With DFT (r2SCAN), we obtain for BaHg₈ [C2/m, #12] a magnetic moment of 0.00 μB per formula unit.
Calculations on TiZr [Pmma, #51] with DFT (r2SCAN) yield a magnetic moment of 0.00 μB/formula unit.
Calculations on fluorite-type PtGa2 [Fm-3m] with DFT-PBE yield a net magnetic moment of 0.00 μB per formula unit.
Calculations on AlCCr₂ MAX phase with OFR2 (remark: in its own antiferromagnetic order) yield a net magnetic moment of 0.00 μB per formula unit.